PtCdAl2 [P-3m1] by PET-OMAD-S (machine-learned potential) -> unit cell volume (4 atoms) 82.18 Å³
WPt [Pmma] by SevenNet-l3i5 (machine-learned potential) -> unit cell volume (4 atoms) 62.22 Å³
Ta3Al2C3Si2 [R3m] by SevenNet-0 (machine-learned potential) -> unit cell volume (hexagonal axes, Z = 3) 393.8 Å³
Ca2PdZrO6 [P21/m] by r2SCAN meta-GGA -> unit cell volume (20 atoms) 243.4 Å³, volume per atom 12.17 Å³